Calculated properties

With SG4, we obtain for TiCu3 (space group #123) a density of states within about 0.2 eV of the Fermi level of 0.730 states/eV per atom and a mean Fermi velocity of 4.167 10⁵ m/s.
Calculations on TiTaFeCo (space group #216) (-3% (001) biaxial strain) with r2SCAN+SOC yield a density of states within about 0.2 eV of the Fermi level of 0.622 states/eV per atom, a largest spin moment on one atom of 1.306 μB and a largest orbital moment on one atom, in size of 0.055 μB.
With LDA, we obtain for Ta3Tl (space group #123) a density of states within about 0.2 eV of the Fermi level of 0.516 states/eV per atom and a mean Fermi velocity of 3.678 10⁵ m/s.
With HSE12s+SOC, we obtain for Zr2AuCu (space group #25) a density of states within about 0.2 eV of the Fermi level of 0.930 states/eV per atom and a mean Fermi velocity of 2.909 10⁵ m/s.
With HSE06, we obtain for Ti2Cu3Ru (space group Cmmm) a density of states within about 0.2 eV of the Fermi level of 0.556 states/eV per atom.
With HSE06, we obtain for WC-type niobium(III) nitride (P = 7.5 GPa) a density of states within about 0.2 eV of the Fermi level of 0.026 states/eV per atom.
Calculations on HfZrTiN2 (space group R3m) with MS0 yield a density of states within about 0.2 eV of the Fermi level of 0.326 states/eV per atom.
Calculations on V2CO (space group I41/amd) (on the lattice of Ti2CO) with PBEsol yield a density of states within about 0.2 eV of the Fermi level of 0.944 states/eV per atom.
Calculations on NbMn4Co (space group #216) with PBEsol yield a density of states within about 0.2 eV of the Fermi level of 0.852 states/eV per atom, a spin polarisation near the Fermi level of 1.15 %, a shear modulus (Hill average) of 112.0 GPa, a Young's modulus (Hill average) of 293.9 GPa, an elastic constant C11 of 396.6 GPa and an elastic constant C12 of 192.6 GPa.
Calculations on NbTi2Ru (space group #123) with WC+SOC yield a density of states within about 0.2 eV of the Fermi level of 0.888 states/eV per atom and a mean Fermi velocity of 3.845 10⁵ m/s.
Calculations on Zr2VGe6 (space group C222) with PBEsol yield a density of states within about 0.2 eV of the Fermi level of 0.373 states/eV per atom, a shear modulus (Hill average) of 94.76 GPa, a Young's modulus (Hill average) of 228.7 GPa, a Poisson's ratio (Hill average) of 0.207, a longitudinal speed of sound in a polycrystal of 5.859 km/s and a transverse speed of sound in a polycrystal of 3.562 km/s.
Calculations on a thin film exposing the (11-20) face of MnCuGa (≈8 Å thick, Cu → Ag substitution at the outermost Cu sites) with r2SCAN yield a density of states within about 0.2 eV of the Fermi level of 0.508 states/eV per atom, a spin polarisation near the Fermi level of -44.99 % and a largest spin moment on one atom of 3.901 μB.